Simulation summary

With PET-OMat-S (machine-learned potential), we obtain for PrAg2Si2 (praseodymium silver silicide) (I4/mmm) a volume of the conventional unit cell (10 atoms) of 194.8 Å³.
With r2SCAN+SOC, we obtain for KHS (R3m) a volume of the conventional unit cell (hexagonal axes, Z = 3) of 208.1 Å³ and a volume per atom of 23.12 Å³.
Calculations on Ti2FeCu2 intermetallic (I4/mmm) with PBEsol yield a volume of the conventional unit cell (10 atoms) of 127.7 Å³.
With PBEsol, we obtain for PdAuSb2 (palladium gold antimonide) (P-3m1) a volume of the conventional unit cell of 86.62 Å³, a number of atoms in the cell of 4 and a volume per atom of 21.66 Å³.
With r2SCAN, we obtain for Ni9Zn2Ga7 intermetallic (Cmmm) a volume of the conventional unit cell of 427.0 Å³ and a number of atoms in the cell of 36.
Calculations on CuNb2O6 (copper niobium oxide) (C2/m) with HSE06 (remark: not the ground state) yield a volume of the conventional unit cell of 218.4 Å³, a number of formula units Z of 2 and a volume per atom of 12.13 Å³.
Calculations on LaLuCu2O4 (lanthanum lutetium copper oxide) (P-3m1) with HSE06 yield a volume of the conventional unit cell (Z = 1) of 131.8 Å³.
Calculations on Ir2InB (Cmcm) with PBEsol yield a volume of the conventional unit cell of 217.7 Å³ and a number of formula units Z of 4.
With PBE+D3(BJ), we obtain for HfTaSe4 (P2/m) a volume of the conventional unit cell of 134.1 Å³, a number of atoms in the cell of 6 and a volume per atom of 22.35 Å³.
With PBE, we obtain for In4Sb3N (P-43m) a volume of the conventional unit cell of 241.1 Å³ and a number of formula units Z of 1.
With LDA, we obtain for Na2Te (Fm-3m) a volume of the conventional unit cell of 360.6 Å³ and a number of formula units Z of 4.
Calculations on NbRuIrCo (Pmmm) with optB88-vdW yield a volume of the conventional unit cell (4 atoms) of 56.29 Å³ and a volume per atom of 14.07 Å³.